Computed values

According to DFT (r2SCAN), orthorhombic PdSi₂P₃ [Imm2] has an elastic constant C44 of 76.5 GPa, an elastic constant C55 of 67.1 GPa and an elastic constant C66 of 31.8 GPa.
At the r2SCAN+rVV10 level, monoclinic Sr₃Sn₂As₄ [C2/c] shows an elastic constant C44 of 19.7 GPa, an elastic constant C55 of 20.2 GPa, an elastic constant C66 of 35.2 GPa, an elastic constant C15 of 3.6 GPa, an elastic constant C25 of -0.6 GPa and an elastic constant C35 of 2.5 GPa.
According to DFT (r2SCAN), hexagonal MgHfB₄ [P6/mmm] has an elastic constant C11 of 553 GPa, an elastic constant C12 of 34.6 GPa, an elastic constant C13 of 51.4 GPa, an elastic constant C33 of 354 GPa and an elastic constant C44 of 84.0 GPa.
According to DFT (r2SCAN), ScTaO4 [P21/c] has an elastic constant C46 of -51.7 GPa.
According to DFT (r2SCAN), Sc2Ti2CSb2 [I4/mmm] has an elastic constant C11 of 177 GPa, an elastic constant C12 of 48.2 GPa, an elastic constant C13 of 43.3 GPa, an elastic constant C33 of 224 GPa, an elastic constant C44 of 36.9 GPa and an elastic constant C66 of 61.0 GPa.
At the DFT (r2SCAN) level, monoclinic gadolinium oxyorthosilicate [C2/c] shows an elastic constant C46 of 11.7 GPa.
At the DFT (r2SCAN) level, tetragonal SrAu₆Sn₂ [P4/mmm] shows an elastic constant C11 of 115 GPa, an elastic constant C12 of 53.7 GPa, an elastic constant C13 of 76.7 GPa, an elastic constant C33 of 130 GPa, an elastic constant C44 of 19.2 GPa and an elastic constant C66 of 5.1 GPa.
At the DFT (r2SCAN) level, monoclinic RhAsP [P2₁/c] shows an elastic constant C44 of 94.1 GPa, an elastic constant C55 of 87.3 GPa, an elastic constant C66 of 113 GPa, an elastic constant C15 of 16.6 GPa, an elastic constant C25 of -17.9 GPa and an elastic constant C35 of -36.3 GPa.
According to r2SCAN+rVV10, CsAgBr2 [P4/nmm] has an elastic constant C11 of 25.1 GPa, an elastic constant C12 of 22.9 GPa, an elastic constant C13 of 10.2 GPa, an elastic constant C33 of 41.0 GPa, an elastic constant C44 of 3.5 GPa and an elastic constant C66 of 14.5 GPa.
According to DFT (r2SCAN), TaNi3 [Pmmn] has an elastic constant C44 of 92.8 GPa, an elastic constant C55 of 76.7 GPa and an elastic constant C66 of 57.1 GPa.
According to DFT (r2SCAN), tetragonal Y₂ZrAg [P4/mmm] has an elastic constant C11 of 111 GPa, an elastic constant C12 of 26.6 GPa, an elastic constant C13 of 52.9 GPa, an elastic constant C33 of 90.6 GPa, an elastic constant C44 of 44.7 GPa and an elastic constant C66 of 17.9 GPa.
According to r2SCAN+rVV10, triclinic Pd(O₂)F₂ [P1̄] has an elastic constant C11 of 44.8 GPa, an elastic constant C12 of 20.8 GPa, an elastic constant C13 of 29.7 GPa, an elastic constant C22 of 66.9 GPa, an elastic constant C23 of 41.9 GPa and an elastic constant C33 of 101 GPa.
According to DFT (r2SCAN), hexagonal BaCu(CO₃)F₂ [P6₃/m] has an elastic constant C11 of 138 GPa, an elastic constant C12 of 69.4 GPa, an elastic constant C13 of 38.8 GPa, an elastic constant C33 of 102 GPa and an elastic constant C44 of 34.4 GPa.
According to DFT (r2SCAN), monoclinic La₄CoAu [C2/c] (remark: elastically unstable) has an elastic constant C44 of 1.8 GPa, an elastic constant C55 of 18.7 GPa, an elastic constant C66 of -11.2 GPa, an elastic constant C15 of 2.5 GPa, an elastic constant C25 of -0.6 GPa and an elastic constant C35 of -2.1 GPa.
According to r2SCAN+rVV10, Ta2WS6 [C2/m] has an elastic constant C11 of 61.3 GPa, an elastic constant C12 of 18.3 GPa, an elastic constant C13 of 54.8 GPa, an elastic constant C22 of 162 GPa, an elastic constant C23 of 19.6 GPa and an elastic constant C33 of 87.9 GPa.
According to r2SCAN+rVV10, triclinic (NH₄)₂Cu₂P₆O₁₈·8H₂O [P1̄] has an elastic constant C44 of 15.4 GPa, an elastic constant C55 of 12.6 GPa, an elastic constant C66 of 11.5 GPa, an elastic constant C14 of 0.9 GPa, an elastic constant C15 of 2.6 GPa and an elastic constant C16 of -0.8 GPa.
At the DFT (r2SCAN) level, hexagonal Y₃MnAlS₇ [P6₃] shows an elastic constant C11 of 112 GPa, an elastic constant C12 of 34.0 GPa, an elastic constant C13 of 42.9 GPa, an elastic constant C33 of 103 GPa and an elastic constant C44 of 41.8 GPa.
According to DFT (r2SCAN), trigonal CoAg₃Al₆ [P3m1] has an elastic constant C11 of 189 GPa, an elastic constant C12 of 84.5 GPa, an elastic constant C13 of 54.6 GPa, an elastic constant C33 of 239 GPa, an elastic constant C44 of 55.6 GPa and an elastic constant C14 of 9.9 GPa.
According to DFT (r2SCAN), monoclinic TaNb₃N [P2/m] has an elastic constant C46 of -10.2 GPa.
According to DFT (r2SCAN), monoclinic Na₂ZrSe₃ [C2/m] has an elastic constant C44 of 23.6 GPa, an elastic constant C55 of 23.5 GPa, an elastic constant C66 of 29.9 GPa, an elastic constant C15 of -3.5 GPa, an elastic constant C25 of 5.8 GPa and an elastic constant C35 of 0.9 GPa.
According to DFT (r2SCAN), orthorhombic BaBi₂O₆ [Fddd] (remark: elastically unstable) has an elastic constant C44 of 44.3 GPa, an elastic constant C55 of -6.6 GPa and an elastic constant C66 of 28.9 GPa.
At the DFT (r2SCAN) level, tetragonal Sc₃Rh₂ [P4/mmm] shows an elastic constant C11 of 197 GPa, an elastic constant C12 of 74.0 GPa, an elastic constant C13 of 80.4 GPa, an elastic constant C33 of 128 GPa, an elastic constant C44 of 54.7 GPa and an elastic constant C66 of 42.8 GPa.
At the r2SCAN+rVV10 level, triclinic C₂H₅N₃NaO₄PS [P1̄] shows an elastic constant C44 of 9.2 GPa, an elastic constant C55 of 6.7 GPa, an elastic constant C66 of 14.2 GPa, an elastic constant C14 of 4.2 GPa, an elastic constant C15 of -2.0 GPa and an elastic constant C16 of -7.7 GPa.
At the DFT (r2SCAN) level, orthorhombic Hf₃AuN [Cmcm] shows an elastic constant C11 of 315 GPa, an elastic constant C12 of 127 GPa, an elastic constant C13 of 118 GPa, an elastic constant C22 of 271 GPa, an elastic constant C23 of 127 GPa and an elastic constant C33 of 329 GPa.
At the DFT (r2SCAN) level, hexagonal CaLaRh₄Sn₂ [P6̄m2] shows an elastic constant C11 of 159 GPa, an elastic constant C12 of 71.2 GPa, an elastic constant C13 of 39.2 GPa, an elastic constant C33 of 83.2 GPa and an elastic constant C44 of 26.3 GPa.
According to DFT (r2SCAN), Sc2PdSn [P21/m] has an elastic constant C11 of 161 GPa, an elastic constant C12 of 78.0 GPa, an elastic constant C13 of 57.4 GPa, an elastic constant C22 of 158 GPa, an elastic constant C23 of 78.9 GPa and an elastic constant C33 of 104 GPa.
According to DFT (r2SCAN), orthorhombic Ba₂SnS₃F₂ [Pnma] has an elastic constant C44 of 24.4 GPa, an elastic constant C55 of 21.5 GPa and an elastic constant C66 of 28.7 GPa.
According to DFT (r2SCAN), sodalite-type Ca₄Al₆O₁₂Te has an elastic constant C11 of 122 GPa, an elastic constant C12 of 79.6 GPa and an elastic constant C44 of 39.6 GPa.
According to r2SCAN+U, triclinic cobalt pyrophosphate [P1̄] has an elastic constant C45 of -6.4 GPa, an elastic constant C46 of -6.3 GPa and an elastic constant C56 of -13.7 GPa.
According to DFT (r2SCAN), trigonal TiVMo [P3m1] has an elastic constant C11 of 236 GPa, an elastic constant C12 of 151 GPa, an elastic constant C13 of 125 GPa, an elastic constant C33 of 254 GPa, an elastic constant C44 of 84.6 GPa and an elastic constant C14 of 11.9 GPa.
At the DFT (r2SCAN) level, tetragonal ordered YMg₀.₇₅Zn₀.₂₅ [P4/mmm] shows an elastic constant C11 of 70.9 GPa, an elastic constant C12 of 33.9 GPa, an elastic constant C13 of 39.3 GPa, an elastic constant C33 of 61.3 GPa, an elastic constant C44 of 48.0 GPa and an elastic constant C66 of 41.7 GPa.
At the DFT (r2SCAN) level, BiMgO2F [P21/m] shows an elastic constant C44 of 93.3 GPa, an elastic constant C55 of 21.3 GPa, an elastic constant C66 of 26.1 GPa, an elastic constant C15 of 11.3 GPa, an elastic constant C25 of 7.1 GPa and an elastic constant C35 of 12.3 GPa.